DFT results

r2SCAN meta-GGA run on rhombohedral C3Si (space group R3m) finished: conventional cell volume (hexagonal axes, 12 atoms) = 97.26 Å³
r2SCAN meta-GGA run on monoclinic CdAlSbO (space group Cm) finished: conventional cell volume = 180.2 Å³, number of formula units Z = 2
r2SCAN meta-GGA run on orthorhombic ScMoRe (space group Imma) finished: conventional cell volume = 211.3 Å³, number of formula units Z = 4
r²SCAN-L run on tetragonal Zr5NbPt2 (space group P-4m2) finished: conventional cell volume = 158.2 Å³, number of formula units Z = 1
HSE06 hybrid DFT run on rhombohedral Hf2V2W3 (space group R-3m) finished: conventional cell volume (hexagonal axes, 21 atoms) = 346.2 Å³
DFT (PBEsol) run on monoclinic PtPd4Bi (space group C2/m) finished: conventional cell volume = 192.9 Å³, number of atoms in the cell = 12, volume per atom = 16.07 Å³
PET-MAD-S 1.6 (machine-learned potential) run on CuPt-ordered InGaSb2 finished: conventional cell volume (hexagonal axes) = 384.0 Å³, number of formula units Z = 3
r²SCAN+U run on triclinic SrCaV(PO4)2 (space group P-1) finished: conventional cell volume (Z = 2) = 331.2 Å³
r²SCAN+rVV10 run on trigonal Mo2SSe3 (space group P3m1) finished: conventional cell volume = 119.8 Å³, number of formula units Z = 1, volume per atom = 19.97 Å³
PET-OMAD-S (machine-learned potential) run on trigonal Zr2Nb2CN (space group P3m1) finished: conventional cell volume = 89.13 Å³, number of atoms in the cell = 6, volume per atom = 14.85 Å³
PET-OMat-S (machine-learned potential) run on rhombohedral Al2NP (space group R3m) finished: conventional cell volume (hexagonal axes, Z = 3) = 182.6 Å³
r2SCAN meta-GGA run on orthorhombic Sr2PdAuGa4 (space group Amm2) finished: conventional cell volume (16 atoms) = 354.4 Å³
r2SCAN meta-GGA run on triclinic Ga24WB7N32 (space group P1) finished: conventional cell volume (64 atoms) = 658.6 Å³
DFT (PBE) run on cubic potassium hexabromotellurate finished: conventional cell volume = 1315 Å³, number of atoms in the cell = 36
DFT (PBEsol) run on cubic Cu3GaN (space group Pm-3m) finished: conventional cell volume (5 atoms) = 60.26 Å³
HSE06 hybrid DFT run on Ti2CoRuSi2 (space group R3m) finished: conventional cell volume (hexagonal axes, Z = 3) = 274.3 Å³